Computed values

formula	symmetry	case	method	remark	result
ZnMoO2	C2/m	carriers: both	HSE06 with spin-orbit coupling where it matters, over all directions	without spin-orbit coupling	electron band mass 0.43 m_0
LaFeGeSi	Cmcm	double counting: fixed, bands: r2scan, kelvin: 600	r2SCAN+DMFT at 600 K with a fixed double counting	-	magnetic-ion share of the DMFT DOS at the gap edge where that share is smaller (0 if gapless or if a wide band sets the gap) 0.00 %
Sn2PbGeSe2Te2	Pm	+0.8% (001) biaxial strain	r2SCAN+rVV10	without LO-TO splitting	ω_max(Γ) 194 cm^-1
WTe2	R3m	at 300 kelvin	r2SCAN+rVV10	-	Λ_median of heat-carrying phonons 110 nm; median speed of heat-carrying phonons 2.1 km/s; median phonon lifetime (heat-carrying modes) 46 ps
Ag2FeI4	I-42m	-	r2SCAN+U+rVV10	-	minimum iron–iodine bond distance d_min 2.66 Å; minimum silver–iodine bond distance d_min 2.82 Å
(H3O)Ag(HSO4)2	P21/c	-	r2SCAN+rVV10	-	silver 4d occupation number per atom 10; VBM-referenced center of mass of the occupied Ag 4d partial DOS -0.65 eV; hydrogen 1s occupation number per atom 0.4; VBM-referenced center of mass of the occupied H 1s partial DOS -9.56 eV; sulfur 3p occupation number per atom 1.3; VBM-referenced center of mass of the occupied S 3p partial DOS -7.45 eV
KSe	P63/mmc	-	DFT (PBEsol)	doubtful	static dielectric constant ε_0 7
Rb2LaNb2O7	Cmcm	-	DFT (r2SCAN)	-	La 5d contribution to N(E_F) in states per eV per La atom 0.040; La 4f contribution to N(E_F) in states per eV per La atom 0.066; Nb 4d contribution to N(E_F) in states per eV per Nb atom 0.44; O 2p contribution to N(E_F) in states per eV per O atom 0.025
AuGaTeSe	I212121	-	PET-OMat-S (machine-learned potential)	-	cell volume per atom 28 Å3/atom
KBa2CrCl8	P-1	-	r2SCAN+U+rVV10 shifted to the HSE06 gap	-	zero-frequency electronic refractive index 1.79; optical dielectric constant 3.21; real part of the complex refractive index at 589 nm 1.83; static electronic birefringence 0.045; double refraction for 589 nm light 0.050; Abbe number (ν_d) 28
NiAl(110) deposited on C54-type TiSi2(111)	-	-	r2SCAN+rVV10	-	metal–substrate distance 1.55 Å
kuksite (Pb3Zn3(TeO6)(PO4)2)	-	-	DFT (r2SCAN)	-	Kurtz–Perry effective second-harmonic generation coefficient d_KP 2.71 pm/V; largest nonlinear optical coefficient d with fundamental and second harmonic polarised in the same direction 3.92 pm/V; Miller's rule coefficient Δ 0.136 pm/V
Ca3CuAu6Ge4	Imm2	-	DFT (r2SCAN)	-	Bader volume averaged over Ca sites 13.3 Å^3; Bader volume averaged over Cu sites 13.0 Å^3; Bader volume averaged over Au sites 23.6 Å^3; Bader volume averaged over Ge sites 19.6 Å^3
YIr3Ge2	P6/mmm	-	DFT (r2SCAN)	-	yttrium 4d occupation number per atom 1.9; yttrium 4d band centre (filled states only, Fermi level at zero) -2.97 eV; iridium 5d occupation number per atom 8.1; iridium 5d band centre (filled states only, Fermi level at zero) -3.21 eV; germanium 4s occupation number per atom 1.3; germanium 4s band centre (filled states only, Fermi level at zero) -10.27 eV
Zn(0001) on LaScO3(001) (orthorhombic perovskite structure)	-	-	r2SCAN+rVV10	this method failed a lab check: a work of adhesion's change between two substrates	separation work 0.87 J/m²; W_ad (capped at 2γ_metal) 0.87 J/m²; contact angle 59 degrees
Nb12Ga3Sn	Pmmm	-	DFT (r2SCAN)	-	interband ε_2 averaged over 800–2500 nm 48